Task: estimate the MACE-MPA-0 (machine-learned potential) result for tetragonal Fe₄Hf₃V (space group P4/mmm, #123).
Answer: unit cell volume (Z = 1) 116.3 Å³

Q: What does DFT-r2SCAN give for CeNi2As2 (space group P4/nmm)?
A: The unit cell volume is 165.5 Å³ and the number of formula units Z is 2.